Calculated properties

Task: estimate the DFT (r2SCAN) result for Cs4 K2 Mn2 O5 (space group C2/m, #12).
Answer: magnetic moment 0.00 μB per formula unit